DFT results

Within MACE-MPA-0 (machine-learned potential), Ti$_{3}$V$_{3}$CN$_{5}$ [No. 156] is found to have an E$_{form}$ of -1.3 eV atom⁻¹.
Within r2SCAN+DMFT at 600 K with a fixed double counting, paramagnetic, Ti$_{2}$NbB$_{4}$ [No. 71] is found to have a DMFT bandgap E$_{g}$ in the PM phase of 0.0 eV, a DMFT quasiparticle mass enhancement m*/m$_{b}$ of 1.11, a Sommerfeld coefficient γ per formula unit from DMFT of 5.2 mJ/(mol K²), a maximum instantaneous local moment along a single axis (DMFT) of 1.67 μ_B and a max. long-lived local moment m$_{z}$ (DMFT, PM phase) of 0.07 μ_B.
Within r²SCAN, SnNb3S6 [P63/mcm] is found to have an electric field gradient V$_{zz}$ at Sn of -1.76 ×10²¹ V/m², an asymmetry parameter of the electric field gradient at Sn of 0.00, an electric field gradient V$_{zz}$ at S of 2.91 ×10²¹ V/m², an asymmetry parameter of the electric field gradient at S of 0.66, a magnitude of the S quadrupole coupling constant of 4.88 MHz and a max. NQR freq. (S) of 2.61 MHz.
Co substituting for Pt (14-fold site) in CaSc2Pt3 [P4/mmm] (1 in 12) was studied in PBEsol, where its density of electronic states g(E) within roughly 0.4 eV on either side of the Fermi level equals 0.520 states/eV per atom.
The As$_\text{Te}$ defect (next to 1 Au and 2 Sb) in BaAuSbTe$_{3}$ [No. 11] (substitution level 1/12) was studied in HSE06, where its theoretical largest energy gap near the Fermi level equals 0.379 eV and its theoretical energy separation between the highest filled and lowest empty states equals 0.000 eV.
Within r²SCAN, In$_{3}$AlGa$_{2}$P$_{6}$ [No. 8] is found to have a static dielectric constant κ of 12.
The (001) surface plane of Rb$_{2}$HgO$_{2}$ [No. 139] (outermost layer Rb, subsurface O) was studied in r²SCAN, where its azimuthally averaged tensile surface stress equals 0.7 N/m.
Sr$_{2}$MgSe$_{3}$ [No. 71] was studied in PBEsol, where its average electronic part of the relative permittivity equals 5.942 and its n$_{∞}$ (orientational average) equals 2.438.
delafossite CuInO$_{2}$ [No. 166] was studied in HSE06, where its theoretical bandgap equals 1.7 eV.
Within r²SCAN, Mg2CdAuZn4 [Pm] is found to have a calculated density of 7.152 g/cm³, a mean nearest-neighbour (NN) spacing of 2.618 angstrom, an a-axis lattice constant of 4.285 angstrom, a b of 6.966 angstrom, a length of lattice vector c of 5.266 angstrom and an angle between the a and c axes of the conventional cell of 113.8 deg.
As measured, SiC (cubic, F-43m) has a surface ionisation energy of 7 eV (photoemission threshold). Within HSE06, the (10$\bar{1}$1) surface plane of 21R-SiC [No. 160] (outermost layer Si, subsurface C, Si, C and Si, from the bulk band edges) is found to have a surface IP of 6.2 eV.
Within r²SCAN, the (001) surface plane of CsLi$_{2}$Au$_{4}$ [No. 123] is found to have an electron work function of 1.6 eV.
The Co$_\text{Cu}$ defect in CaCuO$_{2}$ [No. 123] (substitution level 1/8) was studied in PBEsol, where its density of electronic states g(E) within roughly 0.4 eV on either side of the Fermi level equals 0.293 states/eV per atom, its electron spin polarization in an energy window around E$_{F}$ equals -42.13 %, its M$_{tot}$ per cell equals 2.488 μ_B and its maximum local spin moment equals 1.767 μ_B.
The (2$\bar{1}$0) surface plane of Ag$_{8}$InGa$_{7}$Se$_{8}$S$_{8}$ [No. 1] was studied in r²SCAN, where its E$_{surf}$ equals 0.4 J/m2.
NbCuGeSi [No. 129] was studied in r²SCAN, where its magnitude of the Cu quadrupole coupling constant equals 13.1 MHz, its max. NQR freq. (Cu) equals 6.57 MHz, its electric field gradient V$_{zz}$ at Ge equals 10.8 ×10²¹ V/m², its asymmetry parameter of the electric field gradient at Ge equals 0.00, its magnitude of the Ge quadrupole coupling constant equals 51.4 MHz and its max. NQR freq. (Ge) equals 8.56 MHz.
Within r²SCAN, Y$_{12}$Co$_{6}$Bi [No. 204] is found to have an average QTAIM charge of Y of 1.24 e, an average QTAIM charge of Co of -1.90 e and an average QTAIM charge of Bi of -2.04 e.
C$_{13}$H$_{18}$BrClO$_{3}$ [No. 4] was studied in r2SCAN+rVV10, where its E$_{form}$ equals -0.3 eV atom⁻¹.
ScTi$_{4}$N$_{6}$ [No. 63] was studied in r²SCAN, where its Re(ε) at 633 nm equals 10 and its imaginary part of the dielectric constant at a wavelength of 633 nm equals 2.4.
NaGaO$_{2}$ [No. 166] was studied in r²SCAN, where its in-plane (ab) hole effective mass equals 1.1 m0 and its hole eff. mass (c direction) equals 29 m0.
Within r²SCAN, V$_{3}$B$_{2}$ [No. 127] is found to have a mean linear expansion coefficient α at 100 K of 1.3 ppm/K, a mean linear expansion coefficient α at 200 K of 3.8 ppm/K, a mean linear expansion coefficient α at room temperature of 5.3 ppm/K, a mean linear expansion coefficient α at 400 K of 6.1 ppm/K, a mean linear expansion coefficient α at 500 K of 6.6 ppm/K and a mean linear expansion coefficient α at 700 K of 7.0 ppm/K.
MgIrCuGa [No. 216] was studied in rVV10+SOC, where its lowest zone-center optical phonon frequency (negative if imaginary) equals 105.6 cm-1.
TaCrIr$_{2}$ [No. 123] was studied in r²SCAN, where its asymmetry parameter of the electric field gradient at Ta equals 0.08 and its electric field gradient V$_{zz}$ at Cr equals -1.06 ×10²¹ V/m².
Within r2SCAN+rVV10, TlPrTe$_{2}$ [No. 166] is found to have an average on-site force constant of Tl of 25 N/m, an average on-site force constant of Pr of 90 N/m and an average on-site force constant of Te of 66 N/m.
Sr$_{3}$IO$_{6}$ [No. 148] was studied in r²SCAN, where its E$_{form}$ equals -2.1 eV atom⁻¹.
Within HSE06 with spin–orbit coupling, Zn0.1875Mg0.8125S/GaP on Al0.875Ga0.125P(110) (remark: this method failed a lab check: barrier for electrons) is found to have a CBO (second layer relative to the first layer) of -0.181 eV.
AgZnVS$_{2}$O$_{2}$ [No. 5] was studied in HSE06, where its theoretical bandgap equals 2.3 eV.
Within r²SCAN, SrLa$_{4}$In$_{5}$ [No. 123] is found to have an ε$_{2}$^inter(3 eV) of 8.2 and an ε$_{2}$^inter(5 eV) of 4.3.
Sr$_{3}$ZnPtO$_{6}$ [No. 167] was studied in r²SCAN, where its magnitude of the Zn quadrupole coupling constant equals 11.0 MHz, its max. NQR freq. (Zn) equals 3.29 MHz, its electric field gradient V$_{zz}$ at O equals 10.3 ×10²¹ V/m², its asymmetry parameter of the electric field gradient at O equals 0.45, its magnitude of the O quadrupole coupling constant equals 6.34 MHz and its max. NQR freq. (O) equals 1.83 MHz.
Within r2SCAN+U, Al2PuCmO6 [Cm] is found to have an E$_{form}$ of -3.5 eV atom⁻¹.
Within r²SCAN, Hf$_{2}$Cu$_{2}$Zn [No. 127] is found to have an ε$_{2}$^inter(0.5 eV) of 39, an ε$_{2}$^inter(0.75 eV) of 40, an ε$_{2}$^inter(1 eV) of 31, an ε$_{2}$^inter(1.25 eV) of 26, an ε$_{2}$^inter(1.5 eV) of 24 and an ε$_{2}$^inter(2 eV) of 19.
Lu$_{2}$Fe$_{4}$GeSiC$_{2}$ [No. 51] was studied in PBEsol+DMFT at 600 K with a fixed double counting, where its magnetic-ion PDOS normalized to the total DOS at the poorer DMFT gap edge (0 when the gap is absent or determined by a wide band) equals 0.00 %.
Within r2SCAN+rVV10, SrFeC [P4/nmm] is found to have an E$_{form}$ of 0.1 eV atom⁻¹.